Simulation summary

PET-OMat-S (machine-learned potential) gives Li3Pt7 in No. 12 a unit-cell volume of 290.3 Å³, a number of atoms in the cell of 20 and a volume per atom of 14.51 Å³. r²SCAN predicts that CrHf3N5 in No. 2 has a unit-cell volume of 217.3 Å³, a number of atoms in the cell of 18 and a volume per atom of 12.07 Å³. r²SCAN predicts that D023 Al3Zr in No. 139 has a unit-cell volume (Z = 4) of 275.7 Å³ and a volume per atom of 17.23 Å³. HSE predicts that ZnSbP in P3m1 has a unit-cell volume (3 atoms) of 60.46 Å³. GGA-PBEsol predicts that Al2In2N3Sb in No. 5 has a unit-cell volume (Z = 2) of 257.0 Å³. r²SCAN+rVV10 gives O4RbScSn in No. 31 a unit-cell volume (14 atoms) of 230.6 Å³ and a volume per atom of 16.47 Å³. r²SCAN predicts that FLa in No. 150 has a unit-cell volume of 1694 Å³, a number of formula units Z of 39 and a volume per atom of 21.72 Å³. PBE+D3(BJ) gives WZ AlAs a unit-cell volume of 91.29 Å³, a number of formula units Z of 2 and a volume per atom of 22.82 Å³. r²SCAN predicts that MnP-type PRu has a unit-cell volume (8 atoms) of 107.8 Å³. PET-MAD-S 1.6 (machine-learned potential) predicts that CN2Ta6 in No. 149 has a unit-cell volume of 121.1 Å³, a number of atoms in the cell of 9 and a volume per atom of 13.45 Å³. rMS-RPBEl gives AuAlSeS in P-1 a unit-cell volume (8 atoms) of 166.8 Å³ and a volume per atom of 20.85 Å³. r²SCAN gives Co3Ge4Pt in No. 12 a unit-cell volume of 221.1 Å³ and a number of atoms in the cell of 16.